Simulation summary

compound & symmetry & case & method & mean lattice thermal conductivity at 300 K by the Boltzmann equation in r2SCAN, with one element's mass changed [W/(m K)] & lattice thermal conductivity in its best direction at 300 K by the Boltzmann equation in r2SCAN, with one element's mass changed [W/(m K)] & lattice thermal conductivity in its worst direction at 300 K by the Boltzmann equation in r2SCAN, with one element's mass changed [W/(m K)] & ratio of the best direction's lattice thermal conductivity to the worst's at 300 K by the Boltzmann equation in r2SCAN, with one element's mass changed & mean lattice thermal conductivity with one isotope of each element at 300 K by the Boltzmann equation in r2SCAN, with one element's mass changed [W/(m K)] & mean width of the phonons, as a share of their frequency, at 300 K by the Boltzmann equation in r2SCAN, with one element's mass changed [%] \\
\hline
Sr₂Ca₂Sb₂O & I4/mmm & temperature: 300, mass of: Sb, mass: 31.0 & Boltzmann equation in r²SCAN, with Sb's mass set to 31 & 3.68 & 4.29 & 2.47 & 1.73 & 3.70 & 3.09 \\
LiGe₃SbTe₅ & R3m & temperature: 300, mass of: Li, mass: 72.6 & Boltzmann equation in r²SCAN, with Li's mass set to 72.6 & 0.65 & 0.81 & 0.31 & 2.65 & 0.65 & 6.17 \\
magnesium polonide (MgPo) & F-43m & temperature: 300, mass of: Mg, mass: 184.0 & Boltzmann equation in r²SCAN+rVV10, with Mg's mass set to 184 & 4.77 & 4.77 & 4.77 & 1.00 & 4.93 & 1.95 \\
calcium magnesium nitride (CaMg₂N₂) & P-3m1 & temperature: 300, mass of: Ca, mass: 24.3 & Boltzmann equation in r²SCAN, with Ca's mass set to 24.3 & 17.59 & 18.13 & 16.50 & 1.10 & 18.17 & 1.59 \\
holmium oxysulfide (Ho₂O₂S) & P-3m1 & temperature: 300, mass of: Ho, mass: 91.2 & Boltzmann equation in r²SCAN+rVV10, with Ho's mass set to 91.2 & 19.08 & 21.22 & 14.81 & 1.43 & 19.15 & 1.00 \\
Mg₃Se₂S & Cmc2₁ & temperature: 300, mass of: Mg, mass: 63.3 & Boltzmann equation in r²SCAN, with Mg's mass set to 63.3 & 11.37 & 12.10 & 10.74 & 1.13 & 11.93 & 0.95 \\
AgZn2AlTe4 & I-42m & temperature: 300, mass of: Ag, mass: 65.4 & Boltzmann equation in r²SCAN, with Ag's mass set to 65.4 & 5.96 & 6.07 & 5.72 & 1.06 & 6.05 & 1.27 \\